DFT results

Crystal & Symmetry & Functional & Remark & Result \\
\hline
CuZn3Sn2 & Pmm2 & LDA & - & cell volume V 108.1 Å³; number of formula units Z 1 \\
LiBaN & P42/mmc & r2SCAN & - & cell volume V 123.3 Å³; number of atoms in the cell 6 \\
C1b NiMnSb & - & r2SCAN & - & cell volume V 204.4 Å³; number of formula units Z 4 \\
AuMnSb & No. 216 & r2SCAN & not the ground state & cell volume V 266.7 Å³; number of formula units Z 4 \\
NiSn & P63/mmc & HSE06 & - & cell volume V 67.59 Å³; number of formula units Z 2 \\
Bi$_2$Sb$_2$S$_3$ & No. 166 & r2SCAN+D4 & - & cell volume V (hexagonal axes, Z = 3) 588.2 Å³ \\
Mn$_3$Co$_2$O$_8$ & No. 12 & r2SCAN+U & - & cell volume V 272.5 Å³; number of formula units Z 2; volume per atom 10.48 Å³ \\
W$_3$Ta$_2$Zr & No. 123 & optB86b-vdW & - & cell volume V (Z = 1) 104.0 Å³ \\